First-principles data

DFT-r2SCAN run on Hg4TeS3 (P-43m) finished: formation energy from the elements = -0.2 eV atom⁻¹
rev-vdW-DF2 run on α-tin monoxide, 2D form, 3 layers finished: energy of cleavage = 0.4 J/m^2